DFT results

Calculations on MoSi2-type Au₂Al with DFT-LDA yield a cell volume per atom of 15.7 A^3/atom.

With hybrid DFT (HSE06), we obtain for GdOH [R-3m] (-1.5% biaxial strain in the (0001) plane) an average electron effective mass of 0.68 mₑ.

With DFT (r2SCAN), we obtain for the Ca-Ir-Zn-Ga compound Ca₂Ir₄ZnGa₃ [P4̄m2] an electric field gradient Vzz at Ca of 0.20 ×10²¹ V/m², an electric field gradient asymmetry η at the calcium nucleus of 0.23, an unsigned quadrupole coupling constant (QCC) of Ca of 0.196 MHz, a highest-frequency Ca NQR line of 0.042 MHz, an electric field gradient Vzz at Zn of -0.14 ×10²¹ V/m² and an electric field gradient asymmetry η at the zinc nucleus of 0.00.

Calculations on CoSbS [P2₁3] with DFT (r2SCAN) yield an average longitudinal optical (LO) phonon energy of 32 meV.

Calculations on Na₂MgGeO₄ [Pc] with DFT (r2SCAN) yield an average self-force constant of Na of 65 N/m, an average self-force constant of Mg of 225 N/m, an average self-force constant of Ge of 600 N/m and an average self-force constant of O of 238 N/m.

Calculations on the niobium germanide NbGe [P2₁3] with DFT (r2SCAN) (remark: without LO-TO splitting) yield a top zone-centre optical mode of 289 1/cm.

Calculations on a neutral Pt vacancy (site 2 of 4) in MoPt9In2 [P4/mmm] (24-atom cell, from the pure elements) with BEEF-vdW (remark: doubtful: it includes the strain energy of another functional's geometry) yield a formation enthalpy of 0.50 eV.

With DFT (r2SCAN), we obtain for Hf₂Zr₂TiC₄N [C2/m] a shear modulus of elasticity of 193 GPa and a Young's modulus of elasticity of 459 GPa.

With DFT (r2SCAN), we obtain for the gadolinium zinc arsenide GdZn₃As₃ [P6₃/mmc] an average electron effective mass of 0.54 mₑ.

With r²SCAN+rVV10, we obtain for the rubidium gold sulfide RbAu₃S₂ [P3̄m1] a hydrostatic pressure coefficient of the energy gap of -169 meV/GPa, a theoretical band gap volume deformation potential of 3.31 eV, a theoretical direct band gap deformation potential ∂Eg,dir/∂ln V of 4.21 eV and a bulk modulus −V(∂P/∂V) of 19.7 GPa.

With r²SCAN+U+rVV10, we obtain for Rb₂WI₂Cl₄ [I4/mmm] a mean W spin magnetic moment including the spin polarization it induces of 2 μB.

With rev-vdW-DF2, we obtain for the W-Ru-Co-Cu compound W₄Ru₂CoCu [Amm2] a theoretical energy gap of 0.00 eV.

With DFT (r2SCAN), we obtain for Ce₂CdN₂Te₂ [P4₂/nmc] a formation energy per atom of -1.40 eV atom⁻¹.

Calculations on Tl2Zr(BO3)2 [R-3m] with hybrid DFT (HSE06) yield a theoretical Eg (direct) of 4.78 eV, a theoretical Eg (with SOC) of 4.52 eV and a theoretical lowest direct bandgap including spin-orbit interaction of 4.61 eV.

Calculations on the Ti-Nb-Ru compound TiNbRu [Cmcm] with DFT (r2SCAN) yield a C44 of 123 GPa, a C55 of 81.2 GPa and a C66 of 87.0 GPa.

With r²SCAN+rVV10, we obtain for the rubidium thallium silver bromide Rb₂TlAg₂Br₇ [I4/mmm] a mean net atomic charge of Rb from Bader analysis of 0.86 e, a mean net atomic charge of Tl from Bader analysis of 0.76 e, a mean net atomic charge of Ag from Bader analysis of 0.64 e and a mean net atomic charge of Br from Bader analysis of -0.54 e.